Q: What does HSEsol give for the Nb-Ru-Co-Al compound NbRuCoAl (space group Pmmm)?
A: The unit cell volume is 54.95 Å³, the number of atoms in the cell is 4 and the volume per atom is 13.74 Å³.

Q: What does r2SCAN+rVV10 give for NH4(HF)7F (space group P21/c)?
A: The unit cell volume (80 atoms) is 668.8 Å³.

Task: estimate the PET-OMat-S (machine-learned potential) result for CrB-type CaSi (space group Cmcm).
Answer: unit cell volume 190.3 Å³, number of atoms in the cell 8 and volume per atom 23.79 Å³

Task: estimate the DFT-LDA result for lanthanum gallium scandium oxide (La$_2$GaScO$_6$) (space group P4/mmm).
Answer: unit cell volume 120.2 Å³, number of formula units Z 1 and volume per atom 12.02 Å³

Task: estimate the r²SCAN result for the Ru-Rh compound Ru$_3$Rh (space group Pmmn).
Answer: unit cell volume (8 atoms) 108.3 Å³ and volume per atom 13.54 Å³

Q: What does GGA-PBE give for SnGeSb4Te8 (space group P1)?
A: The unit cell volume is 489.6 Å³ and the number of atoms in the cell is 14.

Q: What does r2SCAN+rVV10 give for Ca(OH)2 (space group P-3m1)?
A: The unit cell volume is 52.50 Å³ and the number of formula units Z is 1.

Q: What does GGA-PBEsol give for stannite Cu$_2$HgSnSe$_4$ (space group I$\bar{4}$2m)?
A: The unit cell volume (16 atoms) is 386.9 Å³.

Q: What does r2SCAN+rVV10 give for Ge$_3$O$_4$F$_4$ (space group P2/m)?
A: The unit cell volume (11 atoms) is 113.2 Å³.

Q: What does HSE give for LaAlGe (space group I41md)?
A: The unit cell volume (12 atoms) is 279.8 Å³.

Task: estimate the GGA-PBEsol result for Al4GaAs5 (space group Imm2).
Answer: unit cell volume 456.3 Å³ and number of formula units Z 2

Task: estimate the PET-OMAD-S (machine-learned potential) result for NbPtAl (space group P-62m).
Answer: unit cell volume (9 atoms) 141.2 Å³ and volume per atom 15.69 Å³

Q: What does r2SCAN+rVV10 give for cesium yttrium nitride (CsY$_{30}$N$_{30}$) (space group Fmmm)?
A: The unit cell volume (244 atoms) is 4075 Å³ and the volume per atom is 16.70 Å³.

Task: estimate the r²SCAN result for Na$_3$AgC$_2$O$_6$ (space group P$\bar{6}$m2).
Answer: unit cell volume (12 atoms) 145.1 Å³

Task: estimate the vdW-DF-cx result for niobium fluoride (NbF$_5$) (space group C2/m).
Answer: unit cell volume 745.4 Å³ and number of atoms in the cell 48

Q: What does GGA-PBEsol give for LiSnNO (space group Pmmn)?
A: The unit cell volume is 85.39 Å³ and the number of formula units Z is 2.